Calculated properties

1. monoclinic YSiSe₃ (P2₁/c, monoclinic), vacant selenium site, 4e site (0.28, 0.69, 0.93): r2SCAN with HSE06 band edges (remark: further charges may be stable) transition level above valence band (+2/0) 0.70 eV, transition level below conduction band (+2/0) 2.02 eV, transition level above valence band (0/-2) 2.24 eV, transition level below conduction band (0/-2) 0.48 eV, transition level above valence band (-2/-4) 2.42 eV, transition level below conduction band (-2/-4) 0.30 eV
2. trigonal Cu₂GaAlO₄ (P3̄m1, trigonal), silicon incorporated on the gallium sublattice: DD-RSH-CAM transition level above valence band (+1/0) 3.60 eV, transition level below conduction band (+1/0) 0.09 eV
3. hexagonal Cs₃B₆H₁₂Se₄Br (P6₃mc, hexagonal), vacant selenium site: DFT-HSE06 (remark: further charges may be stable) transition level above valence band (+1/0) 0.28 eV, transition level below conduction band (+1/0) 5.34 eV
4. orthorhombic rubidium triiodide (Pnma, orthorhombic), tellurium incorporated on the iodine sublattice, 4c site (0.13, 0.25, 0.54): DFT-HSE06 transition level above valence band (+1/-1) 1.15 eV, transition level below conduction band (+1/-1) 1.43 eV
5. orthorhombic GaAlN₂ (Pmc2₁, orthorhombic), vacant gallium site: r2SCAN with HSE06 band edges transition level above valence band (-2/-3) 3.06 eV, transition level below conduction band (-2/-3) 1.32 eV
6. beta-gallia (C2/m, monoclinic), chlorine–hydrogen defect pair (Cl(O)–Hᵢ): DFT-r2SCAN transition level above valence band (+2/0) 3.21 eV
7. monoclinic InGa₇N₈ (Cm, monoclinic), vacant gallium site, site 2a: 0.09 0 0.67: r2SCAN with HSE06 band edges (remark: further charges may be stable) transition level above valence band (+3/+1) 0.72 eV, transition level below conduction band (+3/+1) 1.97 eV, transition level above valence band (+1/-1) 1.06 eV, transition level below conduction band (+1/-1) 1.64 eV, transition level above valence band (-2/-3) 2.16 eV, transition level below conduction band (-2/-3) 0.54 eV
8. triclinic antimony thiophosphate (P1̄, triclinic), vacant sulfur site, Wyckoff 2i, at 0.2 0.87 0.75 in direct coordinates: DD-RSH-CAM (remark: further charges may be stable) transition level above valence band (+2/0) 0.81 eV, transition level below conduction band (+2/0) 2.40 eV, transition level above valence band (0/-1) 2.62 eV, transition level below conduction band (0/-1) 0.59 eV, transition level above valence band (-1/-2) 2.85 eV, transition level below conduction band (-1/-2) 0.36 eV